Simulation summary

We ran HSE06+BSE on FeC4O4 (space group Ibam) and found that its energy of the lowest bright exciton is 1.853 eV.

When 2H-SrNiO3 is calculated with HSE06+BSE, the energy of the lowest bright exciton is 2.809 eV.

We ran HSE06+BSE on CaRuCdH6 (space group Cm) and found that its energy of the lowest bright exciton is 3.571 eV and its refractive index at 589 nm with excitons is 2.512.

We ran G0W0+BSE on CoAsO4 (space group C2/m, monoclinic) (2 GPa) and found that its energy of the lowest bright exciton is 2.627 eV.

When C4Cl3CoO4Si (space group R3) (+1.5% uniaxial strain along [11-20], other dimensions held) is calculated with HSE06+BSE, the energy of the lowest bright exciton is 3.077 eV.

We ran G0W0+BSE on LiIrSi2O6 (space group R3) and found that its energy of the lowest bright exciton is 5.061 eV and its refractive index at 589 nm with excitons is 2.009.

When SrNiSO6 (space group P312) (+1% biaxial strain in the (0001) plane, other dimensions held) is calculated with HSE06+BSE, the energy of the lowest bright exciton is 2.246 eV.

When RuO4 (space group C2/c) (-2% biaxial strain in the (100) plane) is calculated with G0W0+BSE, the energy of the lowest bright exciton is 3.740 eV.